Computed values

- Ta₂FeS₆ [Cm]: r2SCAN and r2SCAN+rVV10 (remark: signs depend on the cell's orientation) ions' part of the Pockels coefficient (r21) -0.36 pm/V, ions' part of the Pockels coefficient (r62) -0.36 pm/V, ions' part of the Pockels coefficient (r11) 0.33 pm/V, ions' part of the Pockels coefficient (r31) 0.09 pm/V, ions' part of the Pockels coefficient (r33) -0.05 pm/V, ions' part of the Pockels coefficient (r53) 0.01 pm/V
- Ag2AlBO4 [I-4]: r²SCAN (remark: signs depend on the cell's orientation) ions' part of the Pockels coefficient (r63) 2.06 pm/V, ions' part of the Pockels coefficient (r41) 0.99 pm/V, ions' part of the Pockels coefficient (r51) -0.14 pm/V, ions' part of the Pockels coefficient (r13) 0.31 pm/V
- KLaSiC₄N₈ [P2₁2₁2]: r²SCAN (remark: signs depend on the cell's orientation) ions' part of the Pockels coefficient (r41) 0.64 pm/V, ions' part of the Pockels coefficient (r52) 0.42 pm/V, ions' part of the Pockels coefficient (r63) 0.42 pm/V
- Ga₃LaSrO₇ [Cmm2]: r²SCAN (remark: signs depend on the cell's orientation) ions' part of the Pockels coefficient (r51) -0.84 pm/V, ions' part of the Pockels coefficient (r42) 0.47 pm/V, ions' part of the Pockels coefficient (r33) 0.40 pm/V, ions' part of the Pockels coefficient (r13) 0.24 pm/V, ions' part of the Pockels coefficient (r23) 0.12 pm/V
- NbScMg₂O₆ [R3]: r²SCAN (remark: signs depend on the cell's orientation) ions' part of the Pockels coefficient (r33) 11.0 pm/V, ions' part of the Pockels coefficient (r51) 2.66 pm/V, ions' part of the Pockels coefficient (r22) -1.54 pm/V, ions' part of the Pockels coefficient (r13) 1.64 pm/V, ions' part of the Pockels coefficient (r11) 0.87 pm/V, ions' part of the Pockels coefficient (r41) 0.24 pm/V
- Ba4Ta2WO12 [R3m]: r²SCAN (remark: signs depend on the cell's orientation) ions' part of the Pockels coefficient (r51) -3.80 pm/V, ions' part of the Pockels coefficient (r22) -2.19 pm/V, ions' part of the Pockels coefficient (r13) -0.68 pm/V, ions' part of the Pockels coefficient (r33) -0.19 pm/V
- Ga3O3(PO4) [R3m]: r²SCAN (remark: signs depend on the cell's orientation) ions' part of the Pockels coefficient (r13) 0.59 pm/V, ions' part of the Pockels coefficient (r51) 0.49 pm/V, ions' part of the Pockels coefficient (r22) 0.40 pm/V, ions' part of the Pockels coefficient (r33) 0.40 pm/V
- MgAu₂S₄O₁₆ [Fdd2]: r²SCAN (remark: signs depend on the cell's orientation) ions' part of the Pockels coefficient (r13) -0.62 pm/V, ions' part of the Pockels coefficient (r33) -0.57 pm/V, ions' part of the Pockels coefficient (r51) 0.22 pm/V, ions' part of the Pockels coefficient (r23) -0.22 pm/V, ions' part of the Pockels coefficient (r42) 0.30 pm/V